First-principles data

Ti3MoMn4 [Fmmm]
functional: GGA-PBEsol
net magnetic moment: 0.11 μB/atom

V4CrRu [Cmmm]
functional: r²SCAN
net magnetic moment: 0.00 μB/atom

Mn6Co5Ni [Immm]
functional: r²SCAN
net magnetic moment: 2.10 μB/atom

Ba5Sb4 [Cmce]
functional: r²SCAN
net magnetic moment: 0.00 μB/atom

Rb3LiPu2O9 [P-3m1]
functional: r²SCAN
net magnetic moment: 0.00 μB/atom

Cs2MnNb6Cl18 [R-3]
functional: r²SCAN+U
net magnetic moment: 0.19 μB/atom

Cs2RbRuCl6 [Fm-3m]
functional: r²SCAN+rVV10
net magnetic moment: 0.10 μB/atom

LaHf3As4 [P-3m1]
functional: r²SCAN+rVV10
net magnetic moment: 0.00 μB/atom

VNi3Ga2 [P4/mmm]
functional: r²SCAN
net magnetic moment: 0.00 μB/atom

Fe2Pd [P4/mmm]
functional: r²SCAN
net magnetic moment: 2.10 μB/atom

BaRu2O5 [R3m]
functional: r²SCAN
remark: the magnetic order is undecided
net magnetic moment: 0.00 μB/atom

Mn3O2F4 [Pmn21]
functional: r²SCAN+U
net magnetic moment: 1.44 μB/atom

Co5Ga3 [Cmmm]
functional: r²SCAN
net magnetic moment: 0.76 μB/atom

Ca2MnBr6 [C2/m]
functional: r²SCAN+U+rVV10
net magnetic moment: 0.00 μB/atom

TiMn2Rh [P4/mmm]
functional: r²SCAN
remark: the magnetic order is undecided
net magnetic moment: 0.54 μB/atom

vanadium monoselenide [P6_3/mmc], -1.2% (10-10) biaxial strain
functional: LDA
remark: not the ground state
net magnetic moment: 1.27 μB/atom

NpTeO6 [R-3]
functional: r²SCAN
net magnetic moment: 0.00 μB/atom

Sc2Mg2Zr [I4/mmm]
functional: r²SCAN
net magnetic moment: 0.00 μB/atom

Fe6CoPt2 [I4/mmm]
functional: r²SCAN
remark: the magnetic order is undecided
net magnetic moment: 2.26 μB/atom

CaGa2MoO6 [C2/c]
functional: r²SCAN+U
net magnetic moment: 0.00 μB/atom

Fe4Ni5 [I4/mmm], (100) surface, 7.5 Å thick film
functional: r²SCAN
net magnetic moment: 1.76 μB/atom

Y4Bi4AuInSn6O28 [P1]
functional: r²SCANh
net magnetic moment: 0.00 μB/atom

YSc2Ir [Pnma]
functional: r²SCAN
net magnetic moment: 0.07 μB/atom

Mg4VO5 [C2/c]
functional: r²SCAN+U
net magnetic moment: 0.00 μB/atom

YbPt [Pnma]
functional: r²SCAN
net magnetic moment: 0.00 μB/atom

SrIr3O6 [C2/m]
functional: HSE
remark: the magnetic order is undecided
net magnetic moment: 0.10 μB/atom

Ba2RhO4 [I4/mmm]
functional: r²SCAN
remark: the magnetic order is undecided
net magnetic moment: 0.16 μB/atom

SrGaSn5 [C2/m]
functional: r²SCAN
net magnetic moment: 0.00 μB/atom

Rb2KYbF6 [P2_1/c]
functional: r²SCAN
net magnetic moment: 0.10 μB/atom

Cr2As [Fm-3m]
functional: GGA-PBEsol
remark: not the ground state
net magnetic moment: 1.32 μB/atom

FeTa2Te6 [P2_1/m]
functional: r²SCAN+rVV10
net magnetic moment: 0.00 μB/atom

SrCa2RhIn [P4/mmm]
functional: r²SCAN
net magnetic moment: 0.17 μB/atom